First-principles data

CuAu-ordered InGaP2 | DFT-HSE06 | clamped-ion dielectric permittivity ε(∞) 9.11 | n 3.02 | optical birefringence 0.018 | reflectivity below the band gap 0.252 | α_el 16.0 Å³ per formula unit
monoclinic Pr5O4(TeO3)2Br3 [C2/m, monoclinic] | DFT-r2SCAN | effective electron mass in the b direction 0.53 m_e | electron effective mass perpendicular to the ab plane 1.1 m_e | effective mass of electrons along the crystallographic a axis 36 m_e